CsCmPo$_{2}$ [R-3m] by r2SCAN+rVV10 → principal EFG component V$_{zz}$ at the Cs site -8.33 ×10²¹ V/m², EFG asymmetry parameter η at the Cs site 0.00, size of the Cs NMR quadrupolar coupling C$_{Q}$ 0.690 MHz, highest-frequency Cs NQR line 0.148 MHz, principal EFG component V$_{zz}$ at the Po site -1.15 ×10²¹ V/m², EFG asymmetry parameter η at the Po site 0.12
LaFe$_{6}$Si$_{6}$ [P6/mmm] by DFT (r2SCAN) → principal EFG component V$_{zz}$ at the La site -3.94 ×10²¹ V/m², EFG asymmetry parameter η at the La site 0.00, size of the La NMR quadrupolar coupling C$_{Q}$ 19.6 MHz, highest-frequency La NQR line 4.21 MHz, principal EFG component V$_{zz}$ at the Fe site -2.78 ×10²¹ V/m², EFG asymmetry parameter η at the Fe site 0.98
MgCu$_{5}$ [P-62m] by DFT (r2SCAN) → principal EFG component V$_{zz}$ at the Mg site 0.34 ×10²¹ V/m², EFG asymmetry parameter η at the Mg site 0.00, size of the Mg NMR quadrupolar coupling C$_{Q}$ 1.65 MHz, highest-frequency Mg NQR line 0.494 MHz
TaWFe4 [F-43m] by DFT (r2SCAN) → principal EFG component V$_{zz}$ at the Ta site 0.00 ×10²¹ V/m², principal EFG component V$_{zz}$ at the W site 0.00 ×10²¹ V/m², principal EFG component V$_{zz}$ at the Fe site -3.48 ×10²¹ V/m², EFG asymmetry parameter η at the Fe site 0.00
Eu3Ni13B2 [P6/mmm] by DFT (r2SCAN) → principal EFG component V$_{zz}$ at the B site -0.53 ×10²¹ V/m², EFG asymmetry parameter η at the B site 0.00, size of the B NMR quadrupolar coupling C$_{Q}$ 0.515 MHz, highest-frequency B NQR line 0.258 MHz
C$_{12}$H$_{17}$MnN$_{3}$ [P-1] by r2SCAN+rVV10 → principal EFG component V$_{zz}$ at the Mn site 5.20 ×10²¹ V/m², EFG asymmetry parameter η at the Mn site 0.54, size of the Mn NMR quadrupolar coupling C$_{Q}$ 41.5 MHz, highest-frequency Mn NQR line 11.9 MHz
Ba$_{2}$MgGa$_{7}$ [P-4m2] by DFT (r2SCAN) → principal EFG component V$_{zz}$ at the Ba site 4.98 ×10²¹ V/m², EFG asymmetry parameter η at the Ba site 0.74, size of the Ba NMR quadrupolar coupling C$_{Q}$ 28.4 MHz, highest-frequency Ba NQR line 15.4 MHz, principal EFG component V$_{zz}$ at the Mg site -1.40 ×10²¹ V/m², EFG asymmetry parameter η at the Mg site 0.00
CaY2Au [Cmcm] by DFT (r2SCAN) → principal EFG component V$_{zz}$ at the Ca site -1.27 ×10²¹ V/m², EFG asymmetry parameter η at the Ca site 0.44, size of the Ca NMR quadrupolar coupling C$_{Q}$ 1.25 MHz, highest-frequency Ca NQR line 0.263 MHz, principal EFG component V$_{zz}$ at the Y site 1.52 ×10²¹ V/m², EFG asymmetry parameter η at the Y site 0.24
TlCaVCl$_{6}$ [P312] by r2SCAN+U+rVV10 → principal EFG component V$_{zz}$ at the V site 7.37 ×10²¹ V/m², EFG asymmetry parameter η at the V site 0.00, size of the V NMR quadrupolar coupling C$_{Q}$ 9.27 MHz, highest-frequency V NQR line 1.99 MHz, principal EFG component V$_{zz}$ at the Cl site 8.77 ×10²¹ V/m², EFG asymmetry parameter η at the Cl site 0.52
BaPd$_{6}$Si$_{4}$ [P-6m2] by DFT (r2SCAN) → principal EFG component V$_{zz}$ at the Ba site -0.89 ×10²¹ V/m², EFG asymmetry parameter η at the Ba site 0.00, size of the Ba NMR quadrupolar coupling C$_{Q}$ 5.07 MHz, highest-frequency Ba NQR line 2.54 MHz
Ba$_{4}$YSn$_{3}$O$_{12}$ [Im-3m] by DFT (r2SCAN) → principal EFG component V$_{zz}$ at the Ba site 2.11 ×10²¹ V/m², EFG asymmetry parameter η at the Ba site 0.00, size of the Ba NMR quadrupolar coupling C$_{Q}$ 12.0 MHz, highest-frequency Ba NQR line 6.02 MHz, principal EFG component V$_{zz}$ at the Y site 0.00 ×10²¹ V/m², principal EFG component V$_{zz}$ at the Sn site -13.9 ×10²¹ V/m²
Pd$_{5}$AlGe [P4/mmm] by DFT (r2SCAN) → principal EFG component V$_{zz}$ at the Al site -0.50 ×10²¹ V/m², EFG asymmetry parameter η at the Al site 0.00, size of the Al NMR quadrupolar coupling C$_{Q}$ 1.78 MHz, highest-frequency Al NQR line 0.533 MHz, principal EFG component V$_{zz}$ at the Ge site -1.10 ×10²¹ V/m², EFG asymmetry parameter η at the Ge site 0.00
Cl2 H2 I2 U1 [C2/m] by r2SCAN+rVV10 → principal EFG component V$_{zz}$ at the H site 3.22 ×10²¹ V/m², EFG asymmetry parameter η at the H site 0.01, size of the H NMR quadrupolar coupling C$_{Q}$ 0.222 MHz, highest-frequency H NQR line 0.167 MHz, principal EFG component V$_{zz}$ at the I site -21.5 ×10²¹ V/m², EFG asymmetry parameter η at the I site 0.12
cubic Zn$_{3}$N$_{2}$ by DFT (r2SCAN) → principal EFG component V$_{zz}$ at the Zn site 8.05 ×10²¹ V/m², EFG asymmetry parameter η at the Zn site 0.80, size of the Zn NMR quadrupolar coupling C$_{Q}$ 23.8 MHz, highest-frequency Zn NQR line 6.49 MHz
NaBrO2·3H2O [P-1] by r2SCAN+rVV10 → principal EFG component V$_{zz}$ at the Na site 0.55 ×10²¹ V/m², EFG asymmetry parameter η at the Na site 0.70, size of the Na NMR quadrupolar coupling C$_{Q}$ 1.38 MHz, highest-frequency Na NQR line 0.746 MHz, principal EFG component V$_{zz}$ at the Br site -107 ×10²¹ V/m², EFG asymmetry parameter η at the Br site 0.38
La$_{3}$Mg [Imm2] by DFT (r2SCAN) → principal EFG component V$_{zz}$ at the Mg site 0.56 ×10²¹ V/m², EFG asymmetry parameter η at the Mg site 0.69, size of the Mg NMR quadrupolar coupling C$_{Q}$ 2.67 MHz, highest-frequency Mg NQR line 0.744 MHz